First-principles data

Compound  Symmetry  Case  Functional  Remark  Computed band gap [eV]
Ba2Sc2O5  Pbam  -  an optimally tuned hybrid with spin-orbit coupling  -  4.9
Ir2Ni  No. 164  uniaxial strain ε = -2% along [11-20]  DFT-PBEsol  -  0.0
Rb2Ce2DyS6  No. 12  -  r²SCAN+rVV10  4f levels left out  0.0
YInSe2  No. 160  -  DFT (LDA)  -  0.5
Zr2RhZn  No. 225  -  hybrid DFT (HSE06)  -  0.0
Rb2KNaAu4Se2S2  No. 44  -  PBE0  -  3.3
Mg5InGa  No. 15  -  DFT (r2SCAN)  -  0.0
WPd3  No. 139  uniaxial strain ε = +1% along [110]  HISS  -  0.0